Simulation summary

According to r2SCAN with HSE06 band edges, nitrogen on the oxygen site (N<sub>O</sub>) in triclinic Ca1 Mg1 O7 P2 (P-1, triclinic) (2i site at (0.22, 0.89, 0.02), under the growth conditions most favorable for the defect) has a ΔE<sub>f</sub>(q = +1) with the Fermi energy at the VBM of 1.42 eV, a ΔE<sub>f</sub>(q = 0) with the Fermi energy at the VBM of 2.08 eV and a ΔE<sub>f</sub>(q = -1) with the Fermi energy at the VBM of 4.47 eV.

According to r2SCAN+rVV10, a Ti<sub>2</sub>GaN(0001) (P6<sub>3</sub>/mmc)/4H SiC(0001)A stack, lattice match 2 (remark: this method failed a lab check: work of separation) has a work of separation per unit area of 5.46 J/m^2.

According to r2SCAN+rVV10, Al-terminated γ-LiAlO2-structured LiAlO<sub>2</sub>(101) with a CuZn(110) overlayer has a separation between the metal and substrate slabs of 1.69 Å.

According to r²SCAN, tetragonal Os-Fe-Ga compound Os<sub>4</sub>FeGa<sub>5</sub> (P4/mmm, tetragonal) (+1.6% equibiaxial strain in (110)) has a net magnetic moment μ of 0.22 μB per atom.

According to r²SCAN, tetragonal Ni-Pt-Au compound NiPt<sub>2</sub>Au (P4/mmm, tetragonal) has a number of 3d electrons per nickel atom in filled states of 8.6, a band center ε_3d − E<sub>F</sub> of occupied Ni states of -2.40 eV, a number of 5d electrons per platinum atom in filled states of 9.1, a band center ε_5d − E<sub>F</sub> of occupied Pt states of -3.22 eV, a number of 5d electrons per gold atom in filled states of 9.7 and a band center ε_5d − E<sub>F</sub> of occupied Au states of -4.36 eV.

At the r2SCAN+rVV10 level, rhombohedral rhodium telluride Rh<sub>3</sub>Te<sub>8</sub> (R-3, rhombohedral) shows a shear elastic modulus of 49.8 GPa, a Young modulus of 121 GPa, a Poisson's ratio of 0.22, a theoretical density of 8.19 g/cm³, a bulk modulus B of 71.9 GPa and a universal anisotropy index A^U of 0.27.

At the r²SCAN level, Sc7Si3 (Pnma) shows a cell volume per atom of 21.3 A^3/atom.

At the GGA-PBEsol level, a (100)-oriented tetragonal W-Zn-Al compound WZnAl<sub>2</sub> surface (I-4m2, tetragonal) (7.4 Å slab) shows a work function of 4.39 eV.

At the GGA-PBEsol level, the (001) surface of ScRhAs (Pnma) (7.5 Å film) shows a density of states N(E) averaged over approximately E<sub>F</sub> ± 0.2 eV of 0.712 states/eV per atom.

At the r²SCAN level, orthorhombic ordered Al<sub>0.75</sub>In<sub>0.25</sub>O (Amm2, orthorhombic) shows a mean bond length at the Al site for 4-fold coordination of 1.908 Å.

According to r²SCAN, rhombohedral lithium calcium silver fluoride LiCa<sub>2</sub>AgF<sub>6</sub> (R3, rhombohedral) has a cell volume per atom of 14.1 A^3/atom.

According to r²SCAN, Mo2Rh3Ir3 (Amm2) has a DOS at the Fermi level (SOC included) of 0.67 per eV per atom.